First-principles data

* orthorhombic dysprosium orthogallate (DyGaO3) in Pnma: r2SCAN meta-GGA elastic constant (C44) 101 GPa, elastic constant (C55) 84.2 GPa, elastic constant (C66) 133 GPa
* β-selenium dioxide, (010)-oriented surface: r²SCAN+rVV10 surface energy 0.44 J/m2
* orthorhombic scandium(III) selenide (Sc2Se3) in Fddd: G0W0@r²SCAN (with r²SCAN's spin-orbit coupling added) theoretical least direct gap by G0W0 with spin-orbit coupling 1.89 eV, theoretical excess of the least direct gap over the band gap by G0W0 with spin-orbit coupling 0.00 eV
* monoclinic NbSeCl3 in P2/c: HSE06+SOC undoped conductivity over relaxation time (best conducting, 900 K) 0.00013 ×10¹⁸ per Ω m s, undoped conductivity over relaxation time (second, 900 K) 5.1e-05 ×10¹⁸ per Ω m s, undoped conductivity over relaxation time (third, 900 K) 3e-05 ×10¹⁸ per Ω m s
* RuIr2Ga4 in I4/mmm: r2SCAN meta-GGA mean Bader charge (Ru) -0.62 e, mean Bader charge (Ir) -1.06 e, mean Bader charge (Ga) 0.69 e
* monoclinic Ca3Au7Si2 in P2/m: r2SCAN meta-GGA mean Bader charge (Ca) 1.48 e, mean Bader charge (Au) -0.87 e, mean Bader charge (Si) 0.82 e
* NaCl-type yttrium phosphide, (110)-oriented surface, top layer YP, then YP: r2SCAN meta-GGA surface energy 1.61 J/m2
* orthorhombic ScCoZn in Pnma: r2SCAN meta-GGA electrons per atom (filled shells, Sc 3d) 2.0, band centre from the Fermi level (filled shells, Sc 3d) -1.86 eV, electrons per atom (filled shells, Co 3d) 8.0, band centre from the Fermi level (filled shells, Co 3d) -1.90 eV, electrons per atom (filled shells, Zn 3d) 9.9, band centre from the Fermi level (filled shells, Zn 3d) -7.30 eV
* monoclinic Ca2Au2GaAl3 in Cm: r2SCAN meta-GGA mean interband ε2 from 800 to 2500 nm 23
* LiZnPO4·H2O in Pna21, (110) surface, ending in H over O, half a plane of Li2H4, O, O, H and ZnPO2, from the bulk band edges: r2SCAN meta-GGA surface electron affinity 2.15 eV
* monoclinic Ca2Cu2Al in C2/c: r2SCAN meta-GGA formation energy -0.23 eV/atom
* MgSi2B12 in Pnma: r2SCAN meta-GGA rms displacement along one axis at 298 K (Mg) 0.091 Å, rms displacement along one axis at 298 K (Si) 0.054 Å, rms displacement along one axis at 298 K (B) 0.060 Å
* tetragonal Rb2NbCl5F in I4mm: r²SCAN+rVV10 electrons per atom (filled shells, Rb 4p) 6.0, band centre from the valence band top (filled shells, Rb 4p) -10.80 eV, electrons per atom (filled shells, Nb 4d) 3.0, band centre from the valence band top (filled shells, Nb 4d) -4.13 eV, electrons per atom (filled shells, Cl 3p) 5.5, band centre from the valence band top (filled shells, Cl 3p) -3.65 eV
* tetragonal Ba2Cr2OSe2F2 in I4/mmm: HSE06 hybrid DFT (remark: not the ground state) lowest optical phonon at the zone centre (negative if imaginary) 18.67 cm⁻¹
* Na2Mn2PaTe6 in C2/m: r²SCAN+rVV10 sizes of spin moments (with spin-orbit coupling, Mn) 4.27 μB, sizes of spin moments (with spin-orbit coupling, Pa) 0.28 μB, net spin moment (with spin-orbit coupling) 9.00 μB per formula unit
* orthorhombic dicesium trisulfide (Cs2S3) in Cmc2_1, hole-type charge carriers: r²SCAN+SOC (remark: The undoped crystal's own electrons and holes change the coefficient by 10 μV/K or more up to 10¹⁸ per cm³ at 900 K, and the second set's often at heavier doping and lower temperature too. Those values hang on the gap, and on giving electrons and holes the same relaxation time. r2SCAN usually makes a gap too narrow. HSE06 gives these bands a gap of 2.41 eV; The holes are so heavy that they may hop rather than move in bands, which the calculation assumes) highest power factor over relaxation time (300 K) 5.8 ×10¹⁰ W/(m K² s), highest power factor over relaxation time (600 K) 5.4 ×10¹⁰ W/(m K² s), highest power factor over relaxation time (900 K) 4.3 ×10¹⁰ W/(m K² s)
* orthorhombic UVSe3 in Pnma: r2SCAN meta-GGA effective density of valence states at 300 K 9.1e+19 per cm³, distance to the next valence band of its spin 0.00 eV, distance to the valence top of the other spin 0.53 eV
* hexagonal YTi4N5 in P6_3/mmc: r2SCAN meta-GGA density 5.64 g/cm³, energy above competing phases 145 meV/atom, cohesive energy 6.48 eV/atom, states at Fermi level 0.11 per eV per atom
* orthorhombic Ag2InAlO4 in Pbcm: r2SCAN meta-GGA density 6.85 g/cm³, energy above competing phases 39 meV/atom, cohesive energy 4.56 eV/atom
* orthorhombic RuAl2 in Fddd, -1% isotropic strain within the (001) plane: DFT (PBEsol) lowest optical phonon at the zone centre (negative if imaginary) 135.6 cm⁻¹
* monoclinic NaEu3(SO4)4 in Pm: r2SCAN meta-GGA formation energy -2.27 eV/atom
* trigonal AlAmTeO6 in P-31c: r2SCAN meta-GGA electrons per atom (filled shells, Al 3p) 0.6, band centre from the valence band top (filled shells, Al 3p) -5.52 eV, electrons per atom (filled shells, Am 6d) 1.0, band centre from the valence band top (filled shells, Am 6d) -4.81 eV, electrons per atom (filled shells, Am 5f) 6.2, band centre from the valence band top (filled shells, Am 5f) -0.65 eV
* orthorhombic Ho2CuB8O16 in Pbam: r2SCAN meta-GGA nearest neighbours (B–O) 1.34 Å, nearest neighbours (Cu–O) 1.97 Å, nearest neighbours (Ho–O) 2.27 Å
* tetragonal MnCo5Ga2 in I4/mmm: r2SCAN meta-GGA width of the hyperbolic range of photon energy 0.00 eV, chroma C* 7, lightness L* 79, redness a* 0.00, yellowness b* 7, least plasma energy over polarisations 5.05 eV
* In2Cr2O7 in Cc: r2SCAN meta-GGA formation energy -1.95 eV/atom
* Y4MgAgZn2 in R-3m: r2SCAN meta-GGA absorption of a small sphere in water (400 to 700 nm) 19 μm²/μm³, absorption of a small sphere in water (700 to 1350 nm) 7.8 μm²/μm³
* WNi3P12 in R-3: r2SCAN meta-GGA density 4.87 g/cm³, energy above competing phases 93 meV/atom, cohesive energy 4.16 eV/atom, states at Fermi level 0.32 per eV per atom
* InGa2AlAs4 in Amm2, -2% uniaxial strain along [100]: PET-OMat-S (machine-learned potential) lowest optical phonon at the zone centre (negative if imaginary) 37.61 cm⁻¹
* rhombohedral BaSeSO6 in R3, +1.6% isotropic strain within the (0001) plane: PET-OMAD-S+D3(BJ) (machine-learned potential) lowest optical phonon at the zone centre (negative if imaginary) 43.36 cm⁻¹
* orthorhombic TaMnAl in Cmcm: r²SCAN with spin-orbit coupling, self-consistent self-consistent anisotropy constant K in r2SCAN 4.53 MJ/m³, self-consistent anisotropy energy per magnetic atom in r2SCAN 1.272 meV
* monoclinic Hf3Pd2Pt in P2_1/m: r2SCAN meta-GGA formation energy -0.86 eV/atom
* eta-W4Fe2C: r2SCAN meta-GGA sizes of spin moments (with spin-orbit coupling, Fe) 2.28 μB, net spin moment (with spin-orbit coupling) 4.21 μB per formula unit